Simulation summary

Compound; Symmetry; Method; Result
CrCoRuSi; F-43m; r²SCAN; "volume of the conventional unit cell 191.0 Å³; number of formula units Z 4"
ScRuH; Pmma, no. 51; r²SCAN; volume of the conventional unit cell (6 atoms) 71.40 Å³
Ba2SmInTe5; Cmc21; HSE06+D3; "volume of the conventional unit cell 1243 Å³; number of atoms in the cell 36"
MgGeH6; R-3, no. 148; rMS-RPBEl; volume of the conventional unit cell (hexagonal axes, 24 atoms) 243.4 Å³
germanium nitride (Ge3N4); Pmn21, no. 31; r²SCAN; volume of the conventional unit cell (Z = 2) 172.2 Å³
C10H11FeN4O3S; P-1, no. 2; r2SCAN+rVV10; volume of the conventional unit cell (60 atoms) 619.2 Å³
antifluorite rubidium oxide; -; GGA-PBEsol; "volume of the conventional unit cell 300.9 Å³; number of atoms in the cell 12; volume per atom 25.07 Å³"
WCuAl; P3112, no. 151; PET-MAD-S 1.6 (machine-learned potential); "volume of the conventional unit cell 126.8 Å³; number of atoms in the cell 9; volume per atom 14.09 Å³"